We ran DFT-r2SCAN on orthorhombic CoUGe [Pnma] and found that its elastic stiffness constant C11 is 140 GPa, its elastic stiffness constant C12 is 59.7 GPa, its elastic stiffness constant C13 is 70.6 GPa, its elastic stiffness constant C22 is 199 GPa, its elastic stiffness constant C23 is 98.8 GPa and its elastic stiffness constant C33 is 171 GPa.
We ran r²SCAN+U on triclinic Cr₃Mg₂O₈ [P-1] and found that its elastic stiffness constant C45 is 2.9 GPa, its elastic stiffness constant C46 is 0.6 GPa and its elastic stiffness constant C56 is -14.8 GPa.
When triclinic KSb₂Se₄ [P-1] is calculated with r²SCAN+rVV10, the elastic stiffness constant C24 is 4.1 GPa, the elastic stiffness constant C25 is 1.0 GPa, the elastic stiffness constant C26 is 0.5 GPa, the elastic stiffness constant C34 is -3.5 GPa, the elastic stiffness constant C35 is 3.7 GPa and the elastic stiffness constant C36 is -0.6 GPa.
We ran r²SCAN+rVV10 on monoclinic GeVTe₆ [C2/m] and found that its elastic stiffness constant C46 is -4.2 GPa.
We ran DFT-r2SCAN on orthorhombic ZrSc₈ [Fmm2] and found that its elastic stiffness constant C11 is 84.2 GPa, its elastic stiffness constant C12 is 41.0 GPa, its elastic stiffness constant C13 is 50.3 GPa, its elastic stiffness constant C22 is 82.5 GPa, its elastic stiffness constant C23 is 52.4 GPa and its elastic stiffness constant C33 is 70.5 GPa.
When Na2Cr2O7 [P-1] is calculated with DFT-r2SCAN, the elastic stiffness constant C24 is -1.1 GPa, the elastic stiffness constant C25 is -1.1 GPa, the elastic stiffness constant C26 is 1.2 GPa, the elastic stiffness constant C34 is 5.7 GPa, the elastic stiffness constant C35 is -2.7 GPa and the elastic stiffness constant C36 is -5.4 GPa.
We ran DFT-r2SCAN on hexagonal Pt₂LuB [P6₂22] and found that its elastic stiffness constant C11 is 272 GPa, its elastic stiffness constant C12 is 142 GPa, its elastic stiffness constant C13 is 141 GPa, its elastic stiffness constant C33 is 247 GPa and its elastic stiffness constant C44 is 49.6 GPa.
When monoclinic Mo₂Ba₃O₈ [C2] is calculated with r²SCAN+U and HSE06, the elastic stiffness constant C44 is 20.4 GPa, the elastic stiffness constant C55 is 28.7 GPa, the elastic stiffness constant C66 is 26.9 GPa, the elastic stiffness constant C15 is 1.2 GPa, the elastic stiffness constant C25 is -8.9 GPa and the elastic stiffness constant C35 is -4.8 GPa.